First-principles data

cubic YB₁₂(111)/face-centered cubic Au(111) interface, coincidence cell 2
functional: r2SCAN+rVV10
work of separation: 2.87 J/m2
shortest interatomic distance across the interface: 2.20 Å
work function of YB₁₂ minus that of Au: -0.390 eV

hexagonal GaN(11-20)/rhombohedral NaNO₃(10-11) interface
functional: r2SCAN+rVV10
work of separation: 0.561 J/m2
shortest interatomic distance across the interface: 2.04 Å
interfacial dipole: 1.18 eV

cubic BaZrO₃(110)/cubic CdSe(110) interface
functional: r2SCAN+rVV10
work of separation: 1.05 J/m2
shortest interatomic distance across the interface: 2.32 Å
interfacial dipole: -1.02 eV

tetragonal Mo₂N(001)/tetragonal MgF₂(100) interface
functional: r2SCAN+rVV10
remark: this method failed a lab check: work of separation
work of separation: 1.01 J/m2

rhombohedral AgScO₂(01-12)/4H SiC(10-10) interface
functional: r2SCAN+rVV10
work of separation: 2.28 J/m2
shortest interatomic distance across the interface: 1.48 Å
interfacial dipole: -1.33 eV

rhombohedral NaYS₂(10-11)/tetragonal Bi₂O₂Se(101) interface
functional: r2SCAN+rVV10
work of separation: 0.55 J/m2
shortest interatomic distance across the interface: 2.26 Å
interfacial dipole: -0.18 eV

trigonal Zr₅Te₆(10-10)/orthorhombic HfSi(001) interface
functional: r2SCAN+rVV10
work of separation: 2.11 J/m2
shortest interatomic distance across the interface: 2.55 Å
work function of Zr₅Te₆ minus that of HfSi: 0.47 eV

hexagonal La₁₀Si₈O₃(10-10)/α-Co₂Si(001) interface
functional: r2SCAN+rVV10
work of separation: 2.84 J/m2
shortest interatomic distance across the interface: 2.22 Å
work function of La₁₀Si₈O₃ minus that of Co₂Si: -1.81 eV

F-43m CdTe(111)B on P63/mmc MoTe2(0001)
functional: r2SCAN+rVV10
work of separation: 0.348 J/m2
shortest interatomic distance across the interface: 2.85 Å
interfacial dipole: 0.464 eV

Pnma Sb2Se3(101) on R-3m CsICl2(11-20)
functional: r2SCAN+rVV10
work of separation: 0.19 J/m2
shortest interatomic distance across the interface: 3.44 Å
interfacial dipole: 0.16 eV

orthorhombic ScGe(111)/trigonal ZrSe₂(0001) interface
functional: r2SCAN+rVV10
remark: this method failed a lab check: work of separation
work of separation: 0.72 J/m2

Ta(110) on N-ended Ta2N(0001) (ε-Fe2N structure)
functional: r2SCAN+rVV10
work of separation: 5.19 J/m2
metal–substrate work of adhesion Wa (not exceeding 2σ_metal): 5.19 J/m2
θc: 35.4 deg
equilibrium interfacial distance d0: 1.32 Å